Within r2SCAN+rVV10, Pd3Se4 (space group R-3m) is found to have an average volume per atom of 19 A^3/atom. Within r²SCAN, Ca6Co(CN2)2N3 (space group P2_12_12, orthorhombic) is found to have a highest lattice vibrational frequency of 2094 cm-1, a highest zone-center longitudinal optical phonon frequency of 2094 cm-1, a DOS-weighted average phonon frequency ω_av of 411 cm-1, a Θ_D from the first moment of the phonon DOS of 789 K, a maximum phonon gap of 736 cm-1 and a zero-point energy of 76.5 meV/atom. The (11-20) facet of Ru-Co-Ni-Al compound RuCo2Ni2Al5 (space group Cm, monoclinic) (8.1 Å slab) was studied in MACE-MPA-0 (machine-learned potential), where its surface energy σ equals 1.8 J/m2. the Au-Zn-Ga compound Au3Zn2Ga2 (space group C2/m, monoclinic) was studied in r²SCAN, where its abs(C_Q) for Ga equals 13.0 MHz and its max. NQR freq. (Ga) equals 6.86 MHz. As measured, Rh2FeGe (phase not stated) has a saturation moment per atom of 0.547 μB (77 K, in 3 kOe). Within r²SCAN, the rhodium iron germanide Rh2FeGe (space group I4/mmm, tetragonal) is found to have a maximum local moment m_max of 3.32 μB, a μ_0M_s of 0.89 T and an absolute value of the spin polarization at E_F of 5 %. Within LDA, a neutral In(S) center (site 2 of 4) in indium gallium sulfide InGa3S4 (space group R3m, rhombohedral) (supercell size: 32 atoms) (remark: doubtful: the moment doesn't fit the electron count, so bands are partly filled on this k-mesh) is found to have a net spin magnetic moment per cell of 0.562 μB and a largest on-site spin moment of 0.041 μB. Within r²SCAN, the Si(Al)–O(N) pair in wurtzite aluminum nitride (space group P6_3mc, hexagonal) is found to have a binding energy ((O(N)-Si(Al))^+2 formed from O(N)^+1 + Si(Al)^+1, isolated defects minus complex) of -1.11 eV and a binding energy ((O(N)-Si(Al))^0 formed from O(N)^-1 + Si(Al)^+1, isolated defects minus complex) of 1.58 eV. Within r²SCAN, LaSi (space group Cmcm) is found to have a nearest-neighbour Si–Si distance of 2.48 Å and a nearest-neighbour bond length d(La–Si) of 3.15 Å. Within r²SCAN, MgIn2(BO3)2 (space group P-1, triclinic) is found to have an energy separation ΔE to the next valence band of 1.51 eV. the calcium aluminum titanium nitride CaAl2TiN4 (space group R-3m, rhombohedral) was studied in HSE06, where its computed VBM–CBM gap equals 1.3 eV. V2MoPt (space group P4/mmm) was studied in r²SCAN, where its 400–700 nm absorption cross section per volume of a sphere in water in the small-particle limit equals 9.0 μm²/μm³ and its 700–1350 nm absorption cross section per volume of a sphere in water in the small-particle limit equals 3.8 μm²/μm³. Within r²SCAN, TlLaCr2O8 (space group P4/nnc) is found to have an energy above the hull (EAH) of 0.0 meV/atom, a cohesive energy of 5.22 eV/atom, a ρ of 5.19 g/cm^3 and a formation energy per atom including spin-orbit coupling of -2.223 eV/atom. Within r²SCAN, NiZrGeAs (space group P4/nmm) (+2.25% shear strain between [110] and [001]) is found to have a D(E) averaged from about 0.2 eV below to about 0.2 eV above E_F of 0.597 states/eV per atom, a spin polarisation in the vicinity of the Fermi level of -53.23 % and a largest on-site spin moment of 0.270 μB. MgAgAs-type TiPtGe was studied in r2SCAN+rVV10, where its ρ equals 10.05 g/cm^3, its ΔE vs. competing phases equals -211 meV/atom and its cohesive energy equals 5.99 eV/atom. Hg8Cd15NbSe16S8 (space group P1, triclinic) was studied in r2SCAN+rVV10, where its shear modulus G equals 13 GPa and its Young's modulus of elasticity equals 36 GPa. the bismuth chromium bromide BiCrBr6 (space group C2, monoclinic) was studied in r2SCAN+U+rVV10, where its energy above the hull (EAH) equals 20 meV/atom, its ρ equals 4.93 g/cm^3 and its formation energy per atom including spin-orbit coupling equals -0.837 eV/atom.